Computed values

r2SCAN run on triclinic Ti4Ta2WMo2 [P-1] finished: imaginary part of the interband dielectric function at 0.5 eV = 96, imaginary part of the interband dielectric function at 0.75 eV = 76, imaginary part of the interband dielectric function at 1 eV = 57, imaginary part of the interband dielectric function at 1.25 eV = 41, imaginary part of the interband dielectric function at 1.5 eV = 29, imaginary part of the interband dielectric function at 2 eV = 19
r²SCAN+SOC run on Fe2Rh3 [I4/mmm] finished: m_orb(Fe) for M ∥ a = 0.050 μ_B
r²SCAN+rVV10 run on Pb(001) on NiSi(210) (MnP structure) finished: work of separation (WoS) = 1.51 J/m², work of adhesion (capped at twice the metal surface energy) = 0.93 J/m², contact angle θ = 0 °, interface spacing = 1.88 angstrom
r2SCAN run on monoclinic Ca3In2Ge4 [C2/m] finished: atomic volume = 24.3 A^3/atom
r²SCAN+rVV10 run on (C2H6)(CH4)(HCl)2(PBrF2) [P1] finished: K0 = 6 GPa
r²SCAN shifted to the HSE06 gap run on orthorhombic La2Bi2Ti3O12 [Fmm2] finished: real part of the refractive index for E ∥ a at 589 nm = 2.35, RI at 589 nm (along b) = 2.35, c-axis refractive index at 589 nm = 2.37
r2SCAN run on Ca4MgZnGa2 [R-3m] finished: worst-axis resistivity scaling figure of merit ρ0 × λ = 19.0 ×10⁻¹⁶ Ω m²
r2SCAN run on Ag9AlS6 [P1] finished: elastic stiffness constant C24 = 2.9 GPa, elastic stiffness constant C25 = -0.9 GPa, elastic stiffness constant C26 = 6.1 GPa, elastic stiffness constant C34 = -0.6 GPa, elastic stiffness constant C35 = 2.5 GPa, elastic stiffness constant C36 = 0.2 GPa
GW (G0W0@HSE06) run on monoclinic Al2SeSBrCl [Pm], superlattice period 1 + 1 finished: median optical transition energy E_med = 9.697 eV
HSE06+SOC run on triclinic C18H26K2N2O4S4 [P-1], mobile electrons finished: (S²σ/τ)_max at T = 300 K = 7.6 ×10¹⁰ W/(m K² s), (S²σ/τ)_max at T = 600 K = 7.4 ×10¹⁰ W/(m K² s), (S²σ/τ)_max at T = 900 K = 7.1 ×10¹⁰ W/(m K² s)
Stillinger-Weber (force field) run on Cd3SSeTe [P3m1] finished: lowest zone-center optical phonon frequency (negative if imaginary) = 54.06 cm-1
r²SCAN+rVV10 run on Hf0.46Al0.44La0.05Si0.05O1.63N0.09 glass (remark: a learned potential made the glass; this method failed its lab check; its conductivities tend to be low) finished: Allen–Feldman thermal conductivity κAF at T = 600 K = 1.03 W m-1 K-1